First-principles data

Ca3Pt2 (No. 148) by r²SCAN => unscreened plasma energy of free electrons 2.52 eV, least unscreened plasma energy over polarisations 2.30 eV, lowest plasmon 10.34 eV, plasmonic quality −ε1/ε2 at 633 nm 0.25, sunlight absorbed by an opaque piece 47 %, daylight through a 10 nm film 40 %